First-principles data

Compound; Space group; Theory; Result
AgCuCdSiTe4; I-4; Boltzmann equation in r2SCAN+rVV10; "coherence fraction κC/(κP + κC) at 300 K from r2SCAN BTE calculations 4.21 %; κL,max/κL,min (r2SCAN+vdW, 300 K) 1.18; lattice thermal conductivity along the least conductive direction at 300 K (dispersion-corrected r2SCAN) 1.77 W/m·K; r2SCAN+vdW average phonon linewidth-to-frequency ratio at 300 K 3.0 %; average κL at 300 K (BTE, r2SCAN) 1.98 W/m·K"
ZnGeTeO6; P312, trigonal; Boltzmann equation in r2SCAN; "coherence fraction κC/(κP + κC) at 300 K from r2SCAN BTE calculations 3.23 %; max-to-min anisotropy ratio of the phonon thermal conductivity at 300 K from r²SCAN BTE calculations 1.64; lattice thermal conductivity along the least conductive direction at 300 K (BTE, r2SCAN) 5.38 W/m·K; average relative linewidth ⟨Γ/ω⟩ at 300 K from the r2SCAN phonon Boltzmann equation 1.55 %; r2SCAN direction-averaged lattice thermal conductivity κL at 300 K 7.67 W/m·K"
ordered Mg0.4Hg0.2Zn0.4Se; I-4m2, tetragonal; Boltzmann equation in r2SCAN; "coherence fraction κC/(κP + κC) at 300 K from r2SCAN BTE calculations 4.64 %; max-to-min anisotropy ratio of the phonon thermal conductivity at 300 K from r²SCAN BTE calculations 2.74; lattice thermal conductivity along the least conductive direction at 300 K (BTE, r2SCAN) 1.17 W/m·K; average relative linewidth ⟨Γ/ω⟩ at 300 K from the r2SCAN phonon Boltzmann equation 2.30 %; average κL at 300 K (BTE, r2SCAN) 2.52 W/m·K; direction-averaged κL (r2SCAN, 300 K, 20 nm grains) 1.41 W/m·K"
CaZnO2; R-3m, rhombohedral; Boltzmann equation in r2SCAN; "coherence fraction κC/(κP + κC) at 300 K from r2SCAN BTE calculations 12.00 %; max-to-min anisotropy ratio of the phonon thermal conductivity at 300 K from r²SCAN BTE calculations 1.37; lattice thermal conductivity along the least conductive direction at 300 K (BTE, r2SCAN) 3.26 W/m·K; average relative linewidth ⟨Γ/ω⟩ at 300 K from the r2SCAN phonon Boltzmann equation 5.70 %; r2SCAN direction-averaged lattice thermal conductivity κL at 300 K 4.1 W/m·K"
BaSrHgGe; Imma; Boltzmann equation in r2SCAN; "coherence fraction κC/(κP + κC) at 300 K from r2SCAN BTE calculations 7.16 %; average relative linewidth ⟨Γ/ω⟩ at 300 K from the r2SCAN phonon Boltzmann equation 2.34 %"
enargite-type copper(I) tetrathiophosphate; -; Boltzmann equation in r2SCAN; "coherence fraction κC/(κP + κC) at 300 K from r2SCAN BTE calculations 3.39 %; r2SCAN anisotropy ratio (max/min) of the lattice thermal conductivity κL at 300 K 1.4; lattice thermal conductivity along the least conductive direction at 300 K (r2SCAN) 4.17 W/m·K; average frequency-normalised phonon broadening at 300 K at the r2SCAN level 3.1 %; average κL at 300 K (BTE, r2SCAN) 4.81 W/m·K"
Mg3Te2Se; Cc, monoclinic; Boltzmann equation in r2SCAN+rVV10; "coherence fraction κC/(κP + κC) at 300 K from r2SCAN BTE calculations 1.20 %; max-to-min anisotropy ratio of the phonon thermal conductivity at 300 K from r²SCAN BTE calculations 1.15; lattice thermal conductivity along the least conductive direction at 300 K (BTE, r2SCAN) 7.85 W/m·K; average relative linewidth ⟨Γ/ω⟩ at 300 K from the r2SCAN phonon Boltzmann equation 0.77 %; average κL at 300 K (BTE, r2SCAN) 8.56 W/m·K"